DFT results

inverse spinel SnCd₂O₄ (Imma) by PET-OMat-S (machine-learned potential) -> cell volume (Z = 4) 410.8 Å³
Ca4Bi2O (I4/mmm) by r²SCAN -> unit cell volume 371.7 Å³, number of atoms in the cell 14
In2Al3N5 (Pna21) by r²SCAN -> unit-cell volume 488.4 Å³, number of atoms in the cell 40
Zn₂CdSTe₂ (Cm) by MACE-MPA-0 (machine-learned potential) -> volume of the conventional unit cell 339.3 Å³, number of formula units Z 2
In2TeMoO8 (Cmmm) by SevenNet-l3i5 (machine-learned potential) -> unit cell volume (Z = 2) 309.3 Å³
Cu4VO4 (P21/m) by r2SCAN+U -> volume of the conventional unit cell (18 atoms) 199.3 Å³
CeCrS₃ (cerium chromium sulfide) (Pnma) by r²SCAN -> volume of the conventional unit cell (20 atoms) 389.0 Å³
CsPaSe₃ (cesium protactinium selenide) (Pm3̄m) by HSEsol -> volume of the conventional unit cell (5 atoms) 161.8 Å³, volume per atom 32.35 Å³